According to r2SCAN+rVV10, InGa5As4 (space group R3m) has a spectral reflectance R(λ) at 450 nm of 42 %, a spectral reflectance R(λ) at 550 nm of 36 %, a spectral reflectance R(λ) at 633 nm of 33 % and a spectral reflectance R(λ) at 650 nm of 33 %.

According to r²SCAN, VIr$_{5}$Al$_{4}$ (space group #123) (remark: metallic, and in good metals electrons carry most of the heat) has a K/G of 1.82, a longitudinal wave speed c$_{L}$ of 5.63 km/s, a shear sound velocity of 3.17 km/s, an average speed of sound of 3.52 km/s, a Debye temperature of 440 K and a theoretical minimum κ$_{L}$ of 1.2 W/m-K.

According to r2SCAN with HSE06 band edges, a gallium dopant on a zirconium site in monoclinic ZrO$_{2}$ (space group #14) (remark: further charges may be stable) has an ε(1+/1-) − E$_{v}$ of 1.01 eV and an E$_{c}$ − ε(1+/1-) of 4.20 eV.

At the r²SCAN level, NaAuO$_{2}$ (space group #141) shows an E$_{f}$ of -0.92 eV/atom.